With r²SCAN, we obtain for ThLiSb2 in I4/mmm, #139 a transport spin polarization (negative if minority spins dominate) of 0.00 %, a lowest intraband plasma frequency over all polarization directions of 1.17 eV, a largest r2SCAN plasma frequency ω_p over all directions of 3.93 eV, a ρλ of 28.0 10⁻¹⁶ Ω m², a resistivity times electron mean free path along the axis where the product is smallest of 20.0 10⁻¹⁶ Ω m² and a resistivity times electron mean free path along the axis where the product is largest of 140.0 10⁻¹⁶ Ω m².

With r²SCAN, we obtain for Hf2CS MAX phase a transport spin polarization (negative if minority spins dominate) of 0.00 %, a lowest intraband plasma frequency over all polarization directions of 2.80 eV, a largest principal plasma frequency of 3.72 eV, a ρλ of 30.2 10⁻¹⁶ Ω m², a resistivity times electron mean free path along the axis where the product is smallest of 25.8 10⁻¹⁶ Ω m² and a resistivity times electron mean free path along the axis where the product is largest of 45.4 10⁻¹⁶ Ω m².

Calculations on Sn2AlGe2 in I-4, #82 with r2SCAN+rVV10 yield a transport spin polarization (negative if minority spins dominate) of 0.00 %, a square root of the Fermi-surface average of v_F² of 6.11 10⁵ m/s, a lowest intraband plasma frequency over all polarization directions of 3.79 eV, a ρλ of 22.2 10⁻¹⁶ Ω m², a resistivity times electron mean free path along the axis where the product is smallest of 19.9 10⁻¹⁶ Ω m² and a resistivity times electron mean free path along the axis where the product is largest of 23.5 10⁻¹⁶ Ω m².

Calculations on AlInSc2 in Fm-3m, #225 with r²SCAN yield a transport spin polarization (negative if minority spins dominate) of 0.00 %, a lowest intraband plasma frequency over all polarization directions of 3.24 eV, a largest principal plasma frequency of 3.24 eV, a ρλ of 22.7 10⁻¹⁶ Ω m², a resistivity times electron mean free path along the axis where the product is smallest of 22.7 10⁻¹⁶ Ω m² and a resistivity times electron mean free path along the axis where the product is largest of 22.7 10⁻¹⁶ Ω m².